Simulation summary

[r²SCAN+rVV10] tetragonal Ni2BaSb2 [I4/mmm]: cell volume = 224.9 Å³, number of formula units Z = 2
[r²SCAN+SOC] trigonal Al6CuIr2 [P-3m1]: cell volume V = 148.1 Å³, number of atoms in the cell = 9, volume per atom = 16.46 Å³
[r²SCAN] hexagonal close-packed Cd: cell volume = 43.55 Å³, number of atoms in the cell = 2
[SCAN] Ta [Fm-3m]: volume of the conventional unit cell (4 atoms) = 72.47 Å³
[HSE06+D3] orthorhombic GaOCl [Pca21]: volume of the unit cell (Z = 4) = 235.1 Å³
[vdW-DF2] SmRh2 [Fd-3m]: unit-cell volume (Z = 8) = 478.3 Å³
[r²SCAN+rVV10] SrRhP [P63/mmc]: unit-cell volume (6 atoms) = 127.3 Å³, volume per atom = 21.21 Å³
[PET-OMAD-S+D3(BJ) (machine-learned potential)] trigonal Be2SrP2 [P-3m1]: unit cell volume = 81.62 Å³, number of atoms in the cell = 5
[r²SCAN] cubic Zn3Mo [Pm-3m]: cell volume V (Z = 1) = 55.96 Å³
[GGA-PBEsol] ZrNbC [P-3m1]: unit cell volume = 181.7 Å³, number of atoms in the cell = 12
[HSE] ThZnP2 [P3m1]: volume of the conventional unit cell = 96.00 Å³, number of formula units Z = 1, volume per atom = 24.00 Å³
[HSE] monoclinic MoGeAs [Cm]: cell volume (12 atoms) = 198.2 Å³
[MACE-MPA-0 (machine-learned potential)] rocksalt InN: cell volume (8 atoms) = 103.4 Å³
[r²SCAN] Y2Cr4Al3C3 [C2/m]: conventional cell volume (Z = 2) = 331.2 Å³, volume per atom = 13.80 Å³
[r²SCAN] tetragonal SnAgMn2Te4 [I-42m]: unit cell volume = 534.4 Å³, number of formula units Z = 2
[r²SCAN+rVV10] monoclinic AlTl3S3 [P21/c]: conventional cell volume = 746.2 Å³, number of atoms in the cell = 28
[HSE06+D3] triclinic C10H10Cl2HgN6O2 [P-1]: cell volume V (Z = 1) = 351.3 Å³
[r²SCANh] rhombohedral Nb2PbO6 [R3m]: volume of the conventional unit cell (hexagonal axes) = 1108 Å³, number of formula units Z = 9
[GGA-PBEsol] rhombohedral AlSnBa2 [R3m]: unit cell volume (hexagonal axes, Z = 3) = 497.3 Å³
[r²SCAN+SOC] Hf2ZnAl [P4/mmm]: volume of the unit cell = 72.30 Å³, number of formula units Z = 1
[GGA-PBEsol] Na2PdI2Br4 [I4/mmm]: cell volume V = 550.8 Å³, number of formula units Z = 2
[r²SCAN-L] rhombohedral RhNi3Ta2 [R-3m]: unit cell volume (hexagonal axes, Z = 3) = 243.1 Å³
[r²SCAN] Pb3SnSe4 [R-3m]: unit-cell volume (hexagonal axes) = 694.2 Å³, number of atoms in the cell = 24
[MACE-MPA-0 (machine-learned potential)] Lu8O8STe3 [P4/mmm]: volume of the conventional unit cell = 342.2 Å³, number of formula units Z = 1
[PET-MAD-S 1.6 (machine-learned potential)] orthorhombic Al3Ir3NbTa2 [Amm2]: cell volume V (18 atoms) = 279.2 Å³
[GGA-PBEsol] monoclinic Ga2In4P3As3 [Cm]: volume of the conventional unit cell = 596.3 Å³, number of formula units Z = 2
[GGA-PBEsol] orthorhombic In2GaN3 [Imm2] (remark: doubtful: it relaxed to a cell whose proportions differ from the given one's by over 8%): cell volume V = 168.1 Å³, number of atoms in the cell = 12
[PBE+D3(BJ)] zinc-blende InP [F-43m]: volume of the conventional unit cell = 204.9 Å³, number of formula units Z = 4
[MACE-MPA-0 (machine-learned potential)] cubic CuPt7 [Fm-3m]: unit cell volume = 486.6 Å³, number of atoms in the cell = 32
[r²SCAN] Ta6Zn7 [R-3m]: volume of the conventional unit cell (hexagonal axes, 39 atoms) = 595.1 Å³, volume per atom = 15.26 Å³
[PET-MAD-S 1.6+D3(BJ) (machine-learned potential)] Te4AsP3Cl4 [P3m1] (remark: doubtful: it relaxed to a cell whose proportions differ from the given one's by over 8%): volume of the unit cell = 306.6 Å³, number of atoms in the cell = 12
[GGA-PBEsol] monoclinic InAl2YN4 [P2/m]: unit-cell volume (8 atoms) = 86.60 Å³, volume per atom = 10.82 Å³